{"compound": "Na2ZnSn2S6", "space_group": "Fdd2", "method": "vdW-DF2", "volume of the unit cell (Z = 8) [Å³]": 2432, "volume per atom [Å³]": 27.64}
{"compound": "Pd2Sn3Sb", "space_group": "P-4m2", "method": "DFT (r2SCAN)", "volume of the unit cell (6 atoms) [Å³]": 138.8}